In3 Ir2 Y2 (C2/m, monoclinic) | DFT (r2SCAN) | volume of the conventional unit cell 303.7 Å³ | number of atoms in the cell 14
chalcopyrite MgSnSb2 | hybrid DFT (HSE06) | unit-cell volume (Z = 4) 554.1 Å³ | volume per atom 34.63 Å³
Sc1 V5 (Cmmm, orthorhombic) | vdW-DF | cell volume 185.5 Å³ | number of atoms in the cell 12
Ag1 Au3 Hg2 S4 (P-1, triclinic) | r2SCAN+rVV10 | cell volume V 229.6 Å³ | number of atoms in the cell 10
Ba1 Cu2 Se3 (Cmcm, orthorhombic) | r2SCAN+rVV10 | conventional cell volume 565.0 Å³ | number of formula units Z 4
Mg14 O16 Sr1 Zn1 (I4/mmm, tetragonal) | hybrid DFT (HSE06) | unit cell volume 631.0 Å³ | number of formula units Z 2 | volume per atom 9.860 Å³
IrSi (Pm-3m) | DFT (r2SCAN) | volume of the conventional unit cell (2 atoms) 26.54 Å³ | volume per atom 13.27 Å³
Cd3 Se2 Te1 (Imm2, orthorhombic) | hybrid DFT (HSE06) | unit cell volume (Z = 2) 371.9 Å³ | volume per atom 30.99 Å³
Lu1 Rb1 Te2 (R-3m, rhombohedral) | r2SCAN+rVV10 | unit cell volume (hexagonal axes, 12 atoms) 428.6 Å³ | volume per atom 35.72 Å³
In2 Ni3 O6 (C2/m, monoclinic) | r2SCAN+U | unit cell volume (22 atoms) 246.6 Å³ | volume per atom 11.21 Å³
Ge2 Ni1 Pd1 (Pmn2_1, orthorhombic) | DFT-PBE | unit cell volume 121.9 Å³ | number of formula units Z 2
Ti2TaS5 (Cmcm) | r2SCAN+rVV10 | unit-cell volume (128 atoms) 2305 Å³
Bi1 O6 Ti2 (P-1, triclinic) | r2SCAN+rVV10 | volume of the unit cell 209.9 Å³ | number of atoms in the cell 18
Li4OBrI (I4mm) | DFT (r2SCAN) | unit cell volume 238.9 Å³ | number of atoms in the cell 14
Rb2GdGaSi4O12 (C2/c) | DFT (r2SCAN) | cell volume V 2467 Å³ | number of atoms in the cell 160
Br5 Rb2 Tl2 (Ima2, orthorhombic) | r2SCAN+rVV10 | cell volume V (Z = 4) 1464 Å³ | volume per atom 40.66 Å³
Co1 Cu1 F7 Rb1 (Pm, monoclinic) | r2SCAN+U | unit-cell volume 270.8 Å³ | number of formula units Z 2
rock-salt lutetium monoselenide | DFT-PBEsol | volume of the unit cell 171.1 Å³ | number of atoms in the cell 8
jadeite (NaAlSi2O6) (C2/c) | MACE-MPA-0 (machine-learned potential) | volume of the unit cell (Z = 4) 419.3 Å³ | volume per atom 10.48 Å³
Mo3 Nb4 W1 (P4/mmm, tetragonal) | DFT-PBEsol | unit cell volume 130.8 Å³ | number of formula units Z 1
tin monoxide (SnO) (P31c, trigonal) | r2SCAN+rVV10 | cell volume V 565.8 Å³ | number of formula units Z 16
Cu2 Ge1 Si1 Sr2 (Pmm2, orthorhombic) | DFT-PBEsol | volume of the unit cell 134.8 Å³ | number of atoms in the cell 6 | volume per atom 22.47 Å³
In1 N3 Sc2 (I4/mmm, tetragonal) | DFT-PBEsol | unit cell volume (12 atoms) 139.6 Å³ | volume per atom 11.63 Å³
Bi2 S1 Se2 (Pnma, orthorhombic) | r2SCAN+rVV10 | cell volume V 540.8 Å³ | number of atoms in the cell 20
MAX-phase Ti2AlN | DFT-PBEsol | volume of the unit cell (Z = 2) 102.9 Å³ | volume per atom 12.86 Å³
Ba2 O9 Sr1 Ti3 (Cmmm, orthorhombic) | rigid-ion Morse (force field) | volume of the unit cell (Z = 2) 377.2 Å³ | volume per atom 12.57 Å³
In2 Sb4 Sn1 Zn1 (Fmm2, orthorhombic) | PET-OMAD-S+D3(BJ) (machine-learned potential) | conventional cell volume (32 atoms) 1010 Å³
Ag1 Au1 (Pmma, orthorhombic) | PET-OMAD-S (machine-learned potential) | conventional cell volume 67.22 Å³ | number of formula units Z 2 | volume per atom 16.80 Å³
ZrNb3 (P4/nmm) | DFT (r2SCAN) | unit cell volume (8 atoms) 154.5 Å³
Al8 S1 Se7 (Pm, monoclinic) | rev-vdW-DF2 | volume of the unit cell (16 atoms) 394.5 Å³
gallium trichloride (GaCl3) (C2/m, monoclinic) | DFT (LDA) | unit-cell volume (16 atoms) 420.6 Å³
C10H16N2O3Te4 (C2/c, monoclinic) | r2SCAN+D3(BJ) | cell volume V (140 atoms) 1808 Å³